Computed values

Cs3ZnH5 (space group I4/mcm, #140)
functional: DFT (r2SCAN)
magnetic moment per formula unit: 0.00 μB

Ti5B4S3 (space group P-6m2)
functional: DFT (PBE)
magnetic moment per formula unit: 0.00 μB

Ta3In (space group Pm-3n, #223)
functional: DFT (r2SCAN)
magnetic moment per formula unit: 0.00 μB

Ni3Fe3Se8 (space group R-3m, #166)
functional: DFT (r2SCAN)
magnetic moment per formula unit: 0.27 μB

TlHgAuSe2 (space group P2/c, #13)
functional: HSE06+D3
magnetic moment per formula unit: 0.00 μB

Sr3Mn2TiO9 (space group P-3m1, #164)
functional: r²SCAN+U
magnetic moment per formula unit: 0.00 μB

Ac3SbO3F3 (space group R3m, #160)
functional: r²SCAN+rVV10
magnetic moment per formula unit: 0.00 μB

Pb4La2O7 (space group C2/m)
functional: DFT (r2SCAN)
magnetic moment per formula unit: 0.00 μB

Ba8SrAu4RuO16 (space group Cm)
functional: DFT (r2SCAN)
remark: the magnetic order is undecided
magnetic moment per formula unit: 2.00 μB

Y2NiSi2 (space group Amm2)
functional: DFT (r2SCAN)
magnetic moment per formula unit: 0.49 μB

TaTi3 (space group Fm-3m, #225)
functional: DFT (PBEsol)
magnetic moment per formula unit: 0.00 μB

A15 trichromium silicide
functional: BLYP
magnetic moment per formula unit: 0.00 μB

Y17Zr2N21 (space group P4/mmm)
functional: DFT (r2SCAN)
magnetic moment per formula unit: 0.00 μB

TaCrP2 (space group Imm2)
functional: DFT (PBE)
remark: doubtful
magnetic moment per formula unit: 0.20 μB

Heusler FeCo2In (space group Fm-3m)
functional: WC
magnetic moment per formula unit: 5.13 μB

WNiB (space group Pnma, #62)
functional: DFT (PBE)
magnetic moment per formula unit: 0.00 μB